PbMgSSe (P4/mmm) was studied in PET-OMat-S (machine-learned potential), where its volume of the conventional unit cell equals 98.41 Å³ and its number of atoms in the cell equals 4.
Within r2SCAN meta-GGA, LaCeAl2O6 (R32) is found to have a volume of the conventional unit cell (hexagonal axes, Z = 3) of 324.6 Å³.
Within SevenNet-0 (machine-learned potential), PtCoAl2 (Fm-3m) is found to have a volume of the conventional unit cell (16 atoms) of 208.5 Å³.
Hf3N (R-3c) was studied in r2SCAN meta-GGA, where its volume of the conventional unit cell (hexagonal axes, 24 atoms) equals 416.2 Å³.
Hf4GaO8 (F-43m) was studied in GGA-PBEsol, where its volume of the conventional unit cell (Z = 4) equals 770.4 Å³.
Within MACE-MPA-0+D3(BJ) (machine-learned potential), Rb8SeSTe2 (P2/m) is found to have a volume of the conventional unit cell of 542.4 Å³ and a number of formula units Z of 1.
Within r2SCAN meta-GGA, InNi4Ga3 (R-3m) is found to have a volume of the conventional unit cell (hexagonal axes) of 308.5 Å³ and a number of formula units Z of 3.
tantalum tetratelluride (TaTe4) (P4/mcc) was studied in PET-OMAD-S (machine-learned potential), where its volume of the conventional unit cell equals 288.5 Å³ and its number of formula units Z equals 2.
tetragonal PbTiO3 (P4mm) was studied in vdW-DF-cx, where its volume of the conventional unit cell (5 atoms) equals 62.50 Å³ and its volume per atom equals 12.50 Å³.
Ta2Nb2TiMoN6 (P-6) was studied in GGA-PBE, where its volume of the conventional unit cell equals 135.8 Å³, its number of atoms in the cell equals 12 and its volume per atom equals 11.31 Å³.
BaMgIn2 (Fm-3m) was studied in r2SCAN meta-GGA, where its volume of the conventional unit cell (Z = 4) equals 478.1 Å³.
Sr4SSe3 (R-3m) was studied in r2SCAN meta-GGA, where its volume of the conventional unit cell (hexagonal axes, 24 atoms) equals 720.4 Å³ and its volume per atom equals 30.02 Å³.